Q: What does r²SCAN give for Sr2Pd (R-3m)?
A: The ρ is 3.97 g/cm^3, the cohesion energy is 2.98 eV/atom and the electronic DOS g(E_F) is 0.352 per eV per atom.

Q: What does r²SCAN give for Cs2S3Sn (C2/m)?
A: The ρ is 3.58 g/cm^3, the energy relative to competing phases is -33 meV/atom and the cohesion energy is 3.39 eV/atom.

Task: estimate the r²SCAN result for KLuMo2O8 (P-3m1).
Answer: ρ 4.04 g/cm^3 and cohesion energy 5.86 eV/atom

Task: estimate the r²SCAN result for shandite-type Pd3S2Tl2.
Answer: ρ 9.30 g/cm^3, energy relative to competing phases -20 meV/atom, cohesion energy 3.62 eV/atom and electronic DOS g(E_F) 0.49 per eV per atom

Q: What does r²SCAN+rVV10 give for ordered HgBr0.5Cl0.5 (P2_13)?
A: The ρ is 6.25 g/cm^3, the energy relative to competing phases is 93 meV/atom and the cohesion energy is 1.59 eV/atom.

Task: estimate the r²SCAN result for CoH3Zn (Pm-3m).
Answer: ρ 6.23 g/cm^3, energy relative to competing phases 201 meV/atom and cohesion energy 2.46 eV/atom

Q: What does r²SCAN give for Lu2Rh (I4/mmm)?
A: The ρ is 10.91 g/cm^3, the energy relative to competing phases is 100 meV/atom, the cohesion energy is 5.33 eV/atom and the electronic DOS g(E_F) is 0.89 per eV per atom.

Q: What does r²SCAN give for La2Th (P63mc)?
A: The ρ is 7.99 g/cm^3, the cohesion energy is 4.60 eV/atom and the electronic DOS g(E_F) is 1.23 per eV per atom.

Task: estimate the PBE result for ordered Cs1.5KNa0.5Sb (P3m1).
Answer: ρ 3.22 g/cm^3, energy relative to competing phases 19 meV/atom and cohesion energy 1.69 eV/atom

Task: estimate the r²SCAN+U result for CrFe2LiO4 (C2).
Answer: ρ 5.18 g/cm^3 and energy relative to competing phases 52 meV/atom

Task: estimate the PBEsol result for ordered MgTe0.25Se0.75 (Cm).
Answer: ρ 3.445 g/cm^3, average nearest-neighbour interatomic distance 2.597 angstrom, cell parameter a 15.73 angstrom, unit-cell parameter b 4.312 angstrom, cell length c 7.439 angstrom and lattice parameter β (conventional cell) 118.1 °

Task: estimate the r²SCAN result for BaMoO6SrTa (P4/nmm).
Answer: ρ 7.38 g/cm^3, energy relative to competing phases 11 meV/atom and cohesion energy 6.42 eV/atom

Task: estimate the r²SCAN result for CoNi5 (P-62m).
Answer: ρ 9.26 g/cm^3, energy relative to competing phases 34 meV/atom, cohesion energy 4.64 eV/atom and electronic DOS g(E_F) 1.21 per eV per atom

Q: What does r²SCAN+rVV10 give for B2O6U (Cm)?
A: The ρ is 5.09 g/cm^3, the energy relative to competing phases is 6 meV/atom and the cohesion energy is 6.85 eV/atom.
When B2O6U (C2/c) is measured, the density is 5.1 g/cm³ (calculated from X-ray cell, X-ray diffraction).

Task: estimate the r²SCAN+rVV10 result for CsTa2O5F (Imma).
Answer: ρ 6.81 g/cm^3, energy relative to competing phases 53 meV/atom and cohesion energy 6.71 eV/atom

Task: estimate the r²SCAN+rVV10 result for rhombohedral BiI3 (R-3).
Answer: ρ 5.66 g/cm^3, energy relative to competing phases -145 meV/atom and cohesion energy 2.21 eV/atom
When BiI3 (R-3) is measured, the density is 5.8 g/cm³ (hexagonal, 298 K) and the cohesive energy is 1.62 eV per atom (heats of formation).

Task: estimate the r²SCAN+U result for calcite-type BFeO3 (R-3c).
Answer: ρ 4.23 g/cm^3 and energy relative to competing phases -20 meV/atom
Measurements on it find a density of 4.28 g/cm³ (trigonal, 298 K, X-ray density).

Q: What does r²SCAN give for Al2Ti (I4/mmm)?
A: The ρ is 3.53 g/cm^3, the cohesion energy is 4.23 eV/atom and the electronic DOS g(E_F) is 0.441 per eV per atom.
Experimentally, Al2Ti (I41/amd) has a density of 3.512 g/cm³ (X-ray density).

Q: What does r²SCAN give for GeMn2 (F-43m)?
A: The ρ is 6.13 g/cm^3, the cohesion energy is 3.49 eV/atom and the electronic DOS g(E_F) is 0.489 per eV per atom.

Task: estimate the r²SCAN result for Sc2BeZn (Fm-3m).
Answer: ρ 3.94 g/cm^3, energy relative to competing phases 63 meV/atom, cohesion energy 3.55 eV/atom and electronic DOS g(E_F) 0.71 per eV per atom

Q: What does r²SCAN+U give for LuNiO3 (P-1)?
A: The ρ is 7.99 g/cm^3 and the electronic DOS g(E_F) is 0.029 per eV per atom.

Q: What does r²SCAN give for AgTe3 (P21/c)?
A: The ρ is 6.31 g/cm^3, the energy relative to competing phases is 52 meV/atom and the cohesion energy is 2.40 eV/atom.

Task: estimate the r²SCAN result for H5ScZr2 (P3m1).
Answer: ρ 4.76 g/cm^3, cohesion energy 3.98 eV/atom and electronic DOS g(E_F) 0.27 per eV per atom

Q: What does r²SCAN give for Cs2S2 (Immm)?
A: The ρ is 3.18 g/cm^3, the energy relative to competing phases is -53 meV/atom and the cohesion energy is 2.95 eV/atom.
Experiment gives it a density of 3.83 g/cm³.

Q: What does r²SCAN give for Ga4Hf4TaY (Pm)?
A: The ρ is 10.71 g/cm^3, the energy relative to competing phases is 124 meV/atom, the cohesion energy is 5.32 eV/atom and the electronic DOS g(E_F) is 0.84 per eV per atom.

Task: estimate the r²SCAN result for Ni3H (P6322).
Answer: ρ 8.72 g/cm^3, energy relative to competing phases 63 meV/atom, cohesion energy 4.02 eV/atom and electronic DOS g(E_F) 1.11 per eV per atom

Q: What does PBE give for Sr2NiIrO6 (Fm-3m)?
A: The ρ is 7.00 g/cm^3, the energy relative to competing phases is 32 meV/atom and the cohesion energy is 5.02 eV/atom.

Task: estimate the PBE result for KNbSe2 (P6_3/mmc).
Answer: ρ 5.17 g/cm^3, energy relative to competing phases 29 meV/atom and cohesion energy 4.28 eV/atom

Q: What does PBE give for Ga2AlN2As (P3m1)?
A: The ρ is 5.012 g/cm^3, the average nearest-neighbour interatomic distance is 2.034 angstrom, the cell parameter a is 3.429 angstrom, the cell length c is 17.53 angstrom and the N-site bond length averaged over the 4 nearest neighbours is 2.032 angstrom.

Task: estimate the r²SCAN result for Ir4NaY (F-43m).
Answer: ρ 14.08 g/cm^3, energy relative to competing phases 11 meV/atom, cohesion energy 6.05 eV/atom and electronic DOS g(E_F) 0.60 per eV per atom

Task: estimate the r²SCAN result for Al4Ba3Si2 (Cmcm) (spin-unpolarized).
Answer: ρ 3.65 g/cm^3, cohesion energy 3.73 eV/atom and electronic DOS g(E_F) 0.49 per eV per atom

Q: What does r²SCAN+rVV10 give for BBe2BrO3 (C2)?
A: The ρ is 2.80 g/cm^3 and the cohesion energy is 5.96 eV/atom.